First-principles data

Crystal, Space group, Theory, Result
rhombohedral bismuth(III) sulfide, R-3m, DFT (r2SCAN), volume of the conventional unit cell (hexagonal axes) 409.5 Å³; number of atoms in the cell 15
tetragonal CaNi2Si2, I4/mmm, DFT-PBEsol, cell volume (10 atoms) 149.3 Å³